Computed values

compound & symmetry & system & functional & remark & result \\
\hline
NiTa2O6 & P42/mnm & Cd substituting for Ta, 1 in 8 & HSE06 & doubtful & computed widest gap near the Fermi level 0.823 eV \\
Zn-Al-Sn compound Zn₁₁AlSn & C2/m & - & r²SCAN & - & electrons per atom (filled shells, Sn 5p) 3.0; band centre from the Fermi level (filled shells, Sn 5p) -3.80 eV \\